{"formula": "rhombohedral Al₄C₃(0001) contacted by cubic TiN(100)", "xc": "r²SCAN+rVV10 with HSE06 band edges", "remark": "this method failed a lab check: a barrier's change between two metals on one substrate", "barrier height Φ_Bn [eV]": 0.516, "barrier height Φ_Bp [eV]": 1.63}
{"formula": "1L PtTe₂ on a Ti₃C₂Cl₂ electrode", "xc": "r²SCAN+rVV10 with HSE06 band edges", "remark": "this method failed a lab check: a barrier's change between two contacts, against spectra", "barrier height Φ_Bn [eV]": 0.706, "barrier height Φ_Bp [eV]": -0.0552}
{"formula": "cubic Li₃Sb(111) contacted by fcc Cu(111)", "xc": "r²SCAN+rVV10 with HSE06 band edges", "remark": "this method failed a lab check: a barrier's change between two metals on one substrate", "barrier height Φ_Bn [eV]": 0.413, "barrier height Φ_Bp [eV]": 0.615}
{"formula": "P63/mmc Ta2AlC(0001) on Fddd Ag2SeO4(001)", "xc": "r²SCAN+rVV10 with HSE06 band edges", "remark": "this method failed a lab check: a barrier's change between two metals on one substrate", "barrier height Φ_Bn [eV]": 0.310, "barrier height Φ_Bp [eV]": 1.72}
{"formula": "rock-salt KF(100) contacted by cubic ScSe(100)", "xc": "r²SCAN+rVV10 with HSE06 band edges", "remark": "this method failed a lab check: a barrier's change between two metals on one substrate", "barrier height Φ_Bn [eV]": 0.338, "barrier height Φ_Bp [eV]": 8.06}
{"formula": "rhombohedral RbLaSe₂(101̄4) contacted by rutile RuO₂(100)", "xc": "r²SCAN+rVV10 with HSE06 band edges", "remark": "this method failed a lab check: a barrier's change between two metals on one substrate", "barrier height Φ_Bn [eV]": 2.21, "barrier height Φ_Bp [eV]": 0.664}
{"formula": "Fe(110) on Y2O3(110) (bixbyite structure)", "xc": "r²SCAN+rVV10 with HSE06 band edges", "barrier height Φ_Bn [eV]": 2.13}
{"formula": "Pt₂Te₃ on ZnO(0001)", "xc": "r²SCAN with HSE06 band edges", "remark": "this method failed its lab check", "barrier height Φ_Bn [eV]": -0.41, "barrier height Φ_Bp [eV]": 2.91}
{"formula": "Hf₅Si₃ on Si(001), with segregated Mg", "xc": "r²SCAN with HSE06 band edges", "remark": "this method failed its lab check", "barrier height Φ_Bn [eV]": 0.32, "barrier height Φ_Bp [eV]": 0.79}
{"formula": "W(110) on BaO(001) (rock salt structure)", "xc": "r²SCAN+rVV10 with HSE06 band edges", "barrier height Φ_Bn [eV]": 0.554}
{"formula": "orthorhombic InBr(010) contacted by rhombohedral Ti₈C₅(0001)", "xc": "r²SCAN+rVV10 with HSE06 band edges", "remark": "this method failed a lab check: a barrier's change between two metals on one substrate", "barrier height Φ_Bn [eV]": 0.71, "barrier height Φ_Bp [eV]": 0.59}
{"formula": "Co(0001)/LiNbO₃(112̄0)", "xc": "r²SCAN+rVV10 with HSE06 band edges", "barrier height Φ_Bn [eV]": 1.05}
{"formula": "SiC(110) (F4̄3m) contacted by hexagonal PtSn(101̄1)", "xc": "r²SCAN+rVV10 with HSE06 band edges", "remark": "this method failed a lab check: a barrier's change between two metals on one substrate", "barrier height Φ_Bn [eV]": 0.96, "barrier height Φ_Bp [eV]": 1.26}
{"formula": "Lu₃Si₅ on Si(110), with segregated Pd", "xc": "r²SCAN with HSE06 band edges", "remark": "this method failed its lab check", "barrier height Φ_Bn [eV]": 0.71, "barrier height Φ_Bp [eV]": 0.41}
{"formula": "W₅Si₃ on c-BN(110)", "xc": "r²SCAN with HSE06 band edges", "remark": "this method failed its lab check", "barrier height Φ_Bn [eV]": 3.15, "barrier height Φ_Bp [eV]": 2.63}
{"formula": "Ir(111)/Y₂Si₂O₇(111)", "xc": "r²SCAN+rVV10 with HSE06 band edges", "barrier height Φ_Bn [eV]": 3.05}
{"formula": "hexagonal ZnS(0001)A [4H polytype] contacted by α-Ga(001)", "xc": "r²SCAN+rVV10 with HSE06 band edges", "remark": "this method failed a lab check: a barrier's change between two metals on one substrate", "barrier height Φ_Bn [eV]": 1.73, "barrier height Φ_Bp [eV]": 1.72}
{"formula": "Mo on BP(110)", "xc": "r²SCAN with HSE06 band edges", "remark": "this method failed a lab check: a barrier's change between two contacts on one III–V crystal; this method failed a lab check: a barrier's change between two nitrides or other such compounds on Si or Ge", "barrier height Φ_Bn [eV]": 1.02, "barrier height Φ_Bp [eV]": 0.93}
{"formula": "Pt(001)/Hf-terminated SrHfO₃(010)", "xc": "r²SCAN+rVV10 with HSE06 band edges", "barrier height Φ_Bn [eV]": 3.24}
{"formula": "O as an interstitial at the interface of TiSi(001) on Si(111)", "case": "1.95×10¹⁴ per cm²", "xc": "DFT-r2SCAN", "remark": "an idealized interface; this method failed its lab check", "electron SBH [eV]": 0.18, "p-type SBH [eV]": 0.59}
{"formula": "cubic SiGe(110) contacted by fcc Ag(110)", "xc": "r²SCAN+rVV10 with HSE06 band edges", "remark": "this method failed a lab check: a barrier's change between two metals on one substrate", "barrier height Φ_Bn [eV]": 0.789, "barrier height Φ_Bp [eV]": 0.219}
{"formula": "Y₃Ge₅ on InGaAs₂(110)", "xc": "r²SCAN with HSE06 band edges", "remark": "this method failed a lab check: a barrier's change between two contacts on one III–V crystal; this method failed a lab check: a barrier's change between two nitrides or other such compounds on Si or Ge", "barrier height Φ_Bn [eV]": 0.04, "barrier height Φ_Bp [eV]": 0.48}
{"formula": "Sr on diamond(110)", "xc": "r²SCAN with HSE06 band edges", "remark": "this method failed its lab check", "barrier height Φ_Bn [eV]": 3.88, "barrier height Φ_Bp [eV]": 1.41}
{"formula": "chalcopyrite AgGaTe₂(110) contacted by cubic AuZn(110)", "xc": "r²SCAN+rVV10 with HSE06 band edges", "remark": "this method failed a lab check: a barrier's change between two metals on one substrate", "barrier height Φ_Bn [eV]": 0.46, "barrier height Φ_Bp [eV]": 0.59}
{"formula": "Cd on CdTe(110)", "xc": "r²SCAN with HSE06 band edges", "remark": "this method failed a lab check: a barrier's change between two contacts on one III–V crystal; this method failed a lab check: a barrier's change between two nitrides or other such compounds on Si or Ge", "barrier height Φ_Bn [eV]": 0.18, "barrier height Φ_Bp [eV]": 1.06, "experimental value": "Cd on CdTe: Schottky barrier for holes = 1.18 eV"}
{"formula": "tetragonal PdS(001) contacted by rock-salt TbAs(100)", "xc": "r²SCAN+rVV10 with HSE06 band edges", "remark": "this method failed a lab check: a barrier's change between two metals on one substrate; 4f levels left out", "barrier height Φ_Bn [eV]": -0.0388, "barrier height Φ_Bp [eV]": 0.920}
{"formula": "LaB₆ on AlAs(110)", "xc": "r²SCAN with HSE06 band edges", "remark": "this method failed its lab check", "barrier height Φ_Bn [eV]": 1.06, "barrier height Φ_Bp [eV]": 0.93}
{"formula": "chalcopyrite CuAlTe₂(110) contacted by C15 PrMg₂(110)", "xc": "r²SCAN+rVV10 with HSE06 band edges", "remark": "this method failed a lab check: a barrier's change between two metals on one substrate; 4f levels left out", "barrier height Φ_Bn [eV]": 1.07, "barrier height Φ_Bp [eV]": 1.04}
{"formula": "Cr(110)/baddeleyite-type ZrO₂(1̄11)", "xc": "r²SCAN+rVV10 with HSE06 band edges", "barrier height Φ_Bn [eV]": 1.10}
{"formula": "IrSi on InAs(001)", "xc": "r²SCAN with HSE06 band edges", "remark": "this method failed a lab check: a barrier's change between two contacts on one III–V crystal; this method failed a lab check: a barrier's change between two nitrides or other such compounds on Si or Ge", "barrier height Φ_Bn [eV]": -0.72, "barrier height Φ_Bp [eV]": 0.97}
{"formula": "HfC on 4H-SiC(0001)", "xc": "r²SCAN with HSE06 band edges", "remark": "this method failed its lab check", "barrier height Φ_Bn [eV]": 1.41, "barrier height Φ_Bp [eV]": 1.72}
{"formula": "hexagonal BaAgSb(112̄0) contacted by bcc Cr(110)", "xc": "r²SCAN+rVV10 with HSE06 band edges", "remark": "this method failed a lab check: a barrier's change between two metals on one substrate", "barrier height Φ_Bn [eV]": 0.21, "barrier height Φ_Bp [eV]": 0.15}